Simulation summary

ZnPtF6 (R-3) | r²SCAN+rVV10 | total spin moment 0.00 μB per formula unit
Mo2Cl9 (P1, no. 1) | r²SCAN+U+rVV10 | magnetic moment 0.00 μB/formula unit